DFT results

Calculations on AuSbSr in P-6m2 (ε_[11-20] = +1.6%, uniaxial) with PBEsol yield a lowest optical phonon at the zone centre (negative if imaginary) of 28.68 cm⁻¹.